r²SCAN run on Ti4IrAg [P4/mmm] finished: Re(ε) at 633 nm = 2.2, absorptive part ε_2 of the complex permittivity for 633 nm light = 27
r²SCAN run on Y₄Cu₂AuSb₈ [I-42m, #121] finished: Re(ε) at 633 nm = 3.7, absorptive part ε_2 of the complex permittivity for 633 nm light = 15